AlB2 [P6/mmm], F substituting for B, 1 in 36 by PBEsol+D3(BJ) (remark: doubtful: it includes the strain energy of another functional's geometry) -> substitution energy 1.6 eV
BaO6 [C2/c] by r²SCAN -> field gradient Vzz (Ba) -11.6 ×10²¹ V/m², field gradient's asymmetry (Ba) 0.40, quadrupole coupling size (Ba) 66.4 MHz, highest NQR line (Ba) 34.1 MHz
La3B2N3 [P2/m] by r²SCAN -> states at the Fermi level 0.20 per eV per atom
Zn2MgS2Te [P3m1] by PET-MAD-S 1.6+D3(BJ) (machine-learned potential) -> lowest optical phonon at the zone centre (negative if imaginary) 50.37 cm⁻¹
Fe2MnV [F-43m] by r²SCAN -> mean Bader basin volume (V) 10.6 Å³, mean Bader basin volume (Mn) 12.6 Å³, mean Bader basin volume (Fe) 13.0 Å³
AlPt6Co3Nb20 [P2/m] by r²SCAN -> energy above competing phases 33 meV/atom, states at Fermi level 0.83 per eV per atom
V3SnS6 [P63/mcm] by r²SCAN -> electrons per atom (filled shells, Sn 5s) 1.9, band centre from the valence band top (filled shells, Sn 5s) -6.04 eV, electrons per atom (filled shells, Sn 5p) 1.6, electrons per atom (filled shells, V 3d) 3.8, band centre from the valence band top (filled shells, V 3d) -2.49 eV, electrons per atom (filled shells, S 3p) 4.5
SnPt2O6 [C2/m], T = 600 K by r2SCAN+rVV10 -> median speed (heat carriers along the best direction) 3.4 km/s, median lifetime (heat carriers along the best direction) 9.3 ps
alpha-USrO4, p-type conduction by r2SCAN + spin-orbit coupling -> Seebeck coefficient at 900 K (doping 1e+18 per cm³) 845 μV/K, Seebeck coefficient at 900 K (doping 1e+19 per cm³) 647 μV/K, Seebeck coefficient at 900 K (doping 1e+20 per cm³) 448 μV/K, Seebeck coefficient at 900 K (doping 1e+21 per cm³) 251 μV/K
C14H17ClN2OS2 [P-1] by r2SCAN+rVV10 -> electrons per atom (filled shells, C 2p) 2.8, band centre from the valence band top (filled shells, C 2p) -5.27 eV, electrons per atom (filled shells, H 1s) 0.7, band centre from the valence band top (filled shells, H 1s) -5.74 eV, electrons per atom (filled shells, O 2p) 4.6, band centre from the valence band top (filled shells, O 2p) -3.43 eV
manganite (MnO2H) by r2SCAN+U -> energy of formation -1.7 eV per atom [experiment: formation enthalpy -577 kJ/mol (monoclinic, 298 K)]
CoCr (001) [Pmma], 4.3 Å thick film by r2SCAN-L -> density of states within about 0.2 eV of the Fermi level 1.562 states/eV per atom
Zn2HgTe3 [Cc] by r2SCAN+rVV10 -> energy above hull 4 meV/atom, cohesive energy 2.34 eV/atom, density 6.57 g/cm³, formation energy with spin-orbit coupling -0.405 eV/atom
IrMn3 [Pm-3m] by MN12-SX -> calculated band gap 0.0 eV [experiment: band gap 0 eV (L12 (AuCu3 type), metallic, no gap)]
As13S11Sb20Se56 glass by r2SCAN+rVV10 (remark: a learned potential made the glass; this method failed its lab check; its conductivities tend to be low) -> Allen-Feldman thermal conductivity at 300 K 0.144 W/(m K), thermal diffusivity at 300 K 0.106 mm²/s
NaN2H6Br [C2/c] by r2SCAN+rVV10 shifted to the HSE06 gap -> onset of direct absorption at 1 per μm 5.45 eV, calculated onset above band gap 0.16 eV, onset of direct absorption at 10 per μm 6.10 eV, direct absorption at 589 nm 0.00 per μm, efficiency of an ideal solar cell 0.5 μm thick by direct absorption 0.0 %
AlZn2CaSi, (100) surface slab, ~12 Å thick ({100} of the parent tetragonal lattice), outermost Ca replaced by Ba by r²SCAN -> work function 3.2 eV
Al0.37In0.36Zn0.27O1.365 glass by r2SCAN+rVV10 (remark: a learned potential made the glass) -> density 5.197 g/cm³, Young's modulus 107.421 GPa, mean coordination of the cations 4.727, mean bond length 1.988 Å, formation energy -2.269 eV/atom
MgNaP7 [P213] by r2SCAN+rVV10 -> volume 20 Å³ per atom
TlPd5P [P4/mmm] by r²SCAN -> resistivity at 300 K (a) 17 μΩ cm, resistivity at 300 K (c) 10 μΩ cm
SiC [P63mc], magnesium hopping between interstitial positions, 4H, q=+2 by HSE06 -> migration barrier (within the (0 0 1) plane) 2.52 eV
Sn2Nb8Ge [C2/m] by r²SCAN -> colour CIELAB (L*) 79, colour CIELAB (a*) 0.00, colour CIELAB (b*) 2, colour CIELAB (C*) 2
Cs2KCuCl6 [Fm-3m] by r2SCAN+rVV10 -> energy of formation -1.7 eV per atom
TiTlK2Cl6 [P-1] by r2SCAN+U+rVV10 -> electron density of states mass 5.1 m_e, effective density of conduction states at 300 K 2.9e+20 per cm³, distance to the next conduction band of its spin 0.01 eV, distance to the conduction bottom of the other spin 0.59 eV, hole mass 5.2 m_e, hole density of states mass 5.2 m_e
ZnSe [R3m], -2% biaxial strain parallel to (0001) by Stillinger-Weber (force field) -> lowest optical phonon at the zone centre (negative if imaginary) 53.95 cm⁻¹
Fe2MnTaC [P4/mmm] by r²SCAN -> permittivity at 633 nm (ε1) 11, permittivity at 633 nm (ε2) 29
CsSbPo2 [P21/c], H_i center by r2SCAN+rVV10 with HSE06 band edges -> transition level above valence band (+1/-1) 0.47 eV, transition level below conduction band (+1/-1) 0.28 eV
TaNb3AsBi3 [Pmm2], ε_[010] = +2.4%, uniaxial by PBEsol (remark: without LO-TO splitting) -> top optical phonon 241 cm⁻¹
VF4 [I4/mmm] by r2SCAN+U+rVV10 -> hole mass (in the ab plane) 3.6 m_e
KGaUBr6 [P-31c] by r2SCAN+U -> calculated band gap 1.5 eV
Sn3Zn3Sr [R-3m] by r²SCAN -> width of hyperbolic range 0.18 eV, mean interband ε2 from 800 to 2500 nm 41
Zn2SrBaF8 [I-4], p-type conduction by r2SCAN + spin-orbit coupling (remark: The holes are so heavy that they may hop rather than move in bands, which the calculation assumes) -> Seebeck coefficient at 300 K (doping 1e+18 per cm³) 670 μV/K, Seebeck coefficient at 300 K (doping 1e+19 per cm³) 472 μV/K, Seebeck coefficient at 300 K (doping 1e+20 per cm³) 278 μV/K, Seebeck coefficient at 300 K (doping 1e+21 per cm³) 107 μV/K